crystal  space group  system  functional  lowest zone-center optical phonon frequency (negative if imaginary) [cm^-1]
NbAs2  C2/m  +0.5% biaxial strain in the (001) plane  optPBE-vdW  125.0
orthorhombic As2 Zn1  Pna2$_1$, orthorhombic  using the ZnP$_2$ cell parameters  HSE  40.71
MgSnZn3O5  Imm2  -  SevenNet-l3i5 (machine-learned potential)  -39.38
orthorhombic Ag2 As1 S3  Imm2, orthorhombic  -  PET-OMat-S (machine-learned potential)  40.66